{"formula": "Mg3Ir3Si8", "sg": "F-43m", "xc": "r2SCAN", "Drude plasma frequency [eV]": 2.10, "root-mean-square Fermi velocity [×10⁵ m/s]": 2.62, "ρλ [×10⁻¹⁶ Ω m²]": 32.0}
{"formula": "LaSc2Mg", "sg": "Immm", "xc": "r2SCAN", "Drude plasma frequency [eV]": 2.29, "root-mean-square Fermi velocity [×10⁵ m/s]": 2.57, "ρλ [×10⁻¹⁶ Ω m²]": 25.6, "min. plasma freq. [eV]": 1.18, "largest intraband plasma frequency [eV]": 2.92, "electrical resistivity times electron mean free path (ρ·λ) for transport along the best axis [×10⁻¹⁶ Ω m²]": 16.1}
{"formula": "Pd5Zn4In", "sg": "P4/mmm", "xc": "r2SCAN", "Drude plasma frequency [eV]": 6.28, "root-mean-square Fermi velocity [×10⁵ m/s]": 8.10, "ρλ [×10⁻¹⁶ Ω m²]": 10.7, "min. plasma freq. [eV]": 5.87, "largest intraband plasma frequency [eV]": 6.47, "electrical resistivity times electron mean free path (ρ·λ) for transport along the best axis [×10⁻¹⁶ Ω m²]": 9.48}
{"formula": "YPtAsO", "sg": "P4/nmm", "xc": "r2SCAN", "Drude plasma frequency [eV]": 4.08, "root-mean-square Fermi velocity [×10⁵ m/s]": 5.41, "ρλ [×10⁻¹⁶ Ω m²]": 16.3, "min. plasma freq. [eV]": 0.76, "largest intraband plasma frequency [eV]": 4.97, "electrical resistivity times electron mean free path (ρ·λ) for transport along the best axis [×10⁻¹⁶ Ω m²]": 11.0}